First-principles data

formula	symmetry	method	result
Ba2GeSi2	C2/m	r²SCAN	volume of the unit cell (20 atoms) 581.4 Å³; volume per atom 29.07 Å³
Sr3CaSb2O9	P2_1/c, monoclinic	r²SCAN	volume of the unit cell 820.8 Å³; number of atoms in the cell 60
CePaSi2O8	I-4m2	r²SCAN	volume of the unit cell (24 atoms) 309.4 Å³
ICl	P2_1/c, monoclinic	r2SCAN+D4	volume of the unit cell (Z = 8) 558.4 Å³
Tl2Sn2S5	R3, rhombohedral	r²SCAN	volume of the unit cell (hexagonal axes) 1635 Å³; number of formula units Z 6
CaZrPb2O6	P4mm, tetragonal	SCAN	volume of the unit cell (Z = 1) 148.7 Å³
BaZn2Bi2	I4/mmm, tetragonal	PET-OMat-S (machine-learned potential)	volume of the unit cell 293.2 Å³; number of formula units Z 2
KAgO	I4/mmm, tetragonal	r2SCAN+D3(BJ)-ATM+SOC	volume of the unit cell 517.0 Å³; number of formula units Z 8; volume per atom 21.54 Å³